Simulation summary

compound	method	unit cell volume [Å³]	number of atoms in the cell
D03 NiFe3	r2SCAN	185.1	16